Compound, Space group, Case, Method, Remark, Result
BBa₂BrN₂, "R-3m, No. 166", -, r²SCAN+rVV10, -, barium electric field gradient (Vzz) 14.9 ×10²¹ V/m²; (Vxx − Vyy)/Vzz at the Ba site 0.00; Ba quadrupolar coupling constant CQ (absolute value) 85.1 MHz; highest nuclear quadrupole resonance frequency of barium 42.5 MHz; boron electric field gradient (Vzz) -3.45 ×10²¹ V/m²; (Vxx − Vyy)/Vzz at the B site 0.00
CaO₃Sr₂, "Fddd, No. 70", -, r²SCAN, -, formation energy relative to the convex hull 26 meV/atom; atomisation energy per atom 5.40 eV atom⁻¹; ρ 4.55 g/cm³
AuTi₂W, "P4/mmm, No. 123", -, r²SCAN, -, average volume per atom 16.3 Å^3/atom
MgCd5Se6, P-62m, -, r²SCAN, -, calculated Eg^dir 0.998 eV
Ni8GaGe2, C2/m, -, r²SCAN, -, g(EF) 0.72 per eV per atom
BaCu₂Si₂, "Cmcm, No. 63", -, r²SCAN, -, width of the hyperbolic frequency range 0.00 eV; absorptive part ε2 of the interband dielectric function averaged from 800 to 2500 nm 16
AsK₂Mg₂P, "P4mm, No. 99", potassium-on-magnesium antisite (KMg), r²SCAN+rVV10 with HSE06 band edges, further charges may be stable, (0/1−) thermodynamic transition level above the valence band edge 0.47 eV; (0/1−) thermodynamic transition level below the conduction band edge 1.80 eV
Ti₅Zn₃, "P4/mmm, No. 123", -, r²SCAN, "metallic, and in good metals electrons carry most of the heat", Pugh ratio (K/G) 2.24; longitudinal speed of sound 5.81 km s⁻¹; shear sound velocity 3.07 km s⁻¹; average elastic wave velocity vm 3.43 km s⁻¹; Debye temperature θD 406 K; minimum lattice contribution to the thermal conductivity 1.1 W/m-K
C₁₆H₂₀O₂, "P-1, No. 2", -, r²SCAN+rVV10, -, average net Bader charge per C atom 0.11 e; average net Bader charge per H atom 0.03 e; average net Bader charge per O atom -1.17 e
Ni3Ir2, R-3m, -, r²SCAN, -, G 138 GPa; modulus of elasticity 352 GPa; Poisson's ratio (μ) 0.28; ρ 15 g/cm³; bulk modulus of elasticity 260 GPa; universal anisotropy index A^U 0.47
Mg4La2NiAu, Amm2, "(110) surface, 9.7 Å film", PBEsol, -, workfunction 3.50 eV
Fe₅NiPd₃Pt, "P4mm, No. 99", -1.5% (100) biaxial strain, r²SCAN, -, net magnetic moment μ 1.72 μB/atom
K₃S₃Si, "C2/m, No. 12", -, r²SCAN+rVV10, -, formation energy relative to the convex hull 0.0 meV/atom; atomisation energy per atom 3.76 eV atom⁻¹; ρ 2.14 g/cm³
As₂Se, "P-3m1, No. 164", -, r²SCAN+rVV10, -, elastic stiffness constant C11 125 GPa; elastic stiffness constant C12 37.8 GPa; elastic stiffness constant C13 26.3 GPa; elastic stiffness constant C33 29.0 GPa; elastic stiffness constant C44 23.0 GPa; elastic stiffness constant C14 -13.5 GPa
LaMgNO, "Pca2₁, No. 29", -, r²SCAN, -, elastic stiffness constant C11 105 GPa; elastic stiffness constant C12 85.6 GPa; elastic stiffness constant C13 66.7 GPa; elastic stiffness constant C22 159 GPa; elastic stiffness constant C23 96.9 GPa; elastic stiffness constant C33 174 GPa
KO₇P₂Y, "P2₁/c, No. 14", -, r²SCAN, -, elastic stiffness constant C44 13.5 GPa; elastic stiffness constant C55 14.4 GPa; elastic stiffness constant C66 51.6 GPa; elastic stiffness constant C15 7.1 GPa; elastic stiffness constant C25 4.4 GPa; elastic stiffness constant C35 -11.0 GPa
CaPd₅Si₂, "Immm, No. 71", -, r²SCAN, -, g(EF) 0.37 per eV per atom
AlCMo, "P4/nmm, No. 129", constrained to the NbAlC lattice, TM, -, DOS within ~0.2 eV of EF 0.490 states/eV per atom
F₄FeZn, "Cmmm, No. 65", -, r²SCAN+U, -, vibrational Helmholtz energy A_vib at 50 K 47 meV/atom; vibrational Helmholtz energy A_vib at 100 K 45 meV/atom; vibrational Helmholtz energy A_vib at 200 K 33 meV/atom; vibrational Helmholtz energy A_vib at 298 K 12 meV/atom; vibrational Helmholtz energy A_vib at 600 K -94 meV/atom; vibrational Helmholtz energy A_vib at 1000 K -291 meV/atom
K2LiBO3, C2, -, diffusion Monte Carlo on cohesion (with LDA's fixed nodes), -, DMC atomization energy per atom 4.81 eV atom⁻¹
Ca₈Pd₆Sr, "R-3, No. 148", -, r²SCAN, -, width of the hyperbolic frequency range 0.00 eV; absorptive part ε2 of the interband dielectric function averaged from 800 to 2500 nm 36
Pd4Cu4Au, I4/mmm, -, r²SCAN, -, elastic stiffness constant C11 262 GPa; elastic stiffness constant C12 98.7 GPa; elastic stiffness constant C13 151 GPa; elastic stiffness constant C33 217 GPa; elastic stiffness constant C44 76.6 GPa; elastic stiffness constant C66 22.7 GPa
F₈Li₂PuYb, "I-4, No. 82", -, r²SCAN, -, local magnetic moment on Yb -0.68 μB; local magnetic moment on Pu 4.18 μB
AgCuGa₂Se₄, "I-42m, No. 121", constrained to the AgCuAl₂Se₄ lattice, GW (G0W0 from HSE06), -, calculated Eg^dir 0.970 eV
okayamalite (B₂Ca₂O₇Si), -, -, r²SCAN, -, calculated band gap Eg 6.56 eV
BaK₂O₇Ta₂, "I4/mmm, No. 139", -, r²SCAN shifted to the HSE06 gap, -, refractive index perpendicular to the c axis at 589 nm 1.99; refractive index for 589 nm light polarised parallel to the c-axis 2.04
NiMn5S8, F-43m, -, r²SCAN, -, net magnetic moment μ 0.64 μB/atom
PdNi2Sn, P4/mmm, -, PBEsol, -, average volume per atom 13.6 Å^3/atom
Rh₅SiSn, "P4/mmm, No. 123", -, r²SCAN, -, occupation n_3p per Si atom 2.7; occupied Si 3p band center relative to the Fermi level -4.24 eV
BN₄SbSi, "R3, No. 146", -, PBEsol, -, average volume per atom 14.7 Å^3/atom
Cs₂MnO₄Rb, "Imm2, No. 44", -, r²SCAN+U, -, "mh* along a 5.1 m_0; effective hole mass along the crystallographic c axis 16 m_0; m*h,b 22 m_0"
GeIn₄La₃, "I4/mcm, No. 140", -, r²SCAN, -, bulk resistivity at room temperature 160.0 micro-ohm cm